DFT results

Formula	Space group	Functional	Result
YBi2InO6	P21/c	r²SCAN	Y-site Vzz 3.24 ×10²¹ V/m²; EFG asymmetry parameter η at the Y site 1; Bi-site Vzz 17.9 ×10²¹ V/m²; EFG asymmetry parameter η at the Bi site 0.26; magnitude of CQ(Bi) 182 MHz; highest nuclear quadrupole resonance frequency of bismuth 30.2 MHz
copper indium disulfide (CuInS2)	R3m, rhombohedral	r²SCAN	Cu-site Vzz 7.30 ×10²¹ V/m²; EFG asymmetry parameter η at the Cu site 0.00; magnitude of CQ(Cu) 38.9 MHz; highest nuclear quadrupole resonance frequency of copper 19.4 MHz; In-site Vzz -11.6 ×10²¹ V/m²; EFG asymmetry parameter η at the In site 0.00
LaAgGa5	P4/mmm, tetragonal	r²SCAN	Ag-site Vzz -1.06 ×10²¹ V/m²; EFG asymmetry parameter η at the Ag site 0.00
ScAg2In	P63/mmc, hexagonal	r²SCAN	In-site Vzz 17.4 ×10²¹ V/m²; EFG asymmetry parameter η at the In site 0.00; magnitude of CQ(In) 324 MHz; highest nuclear quadrupole resonance frequency of indium 54.1 MHz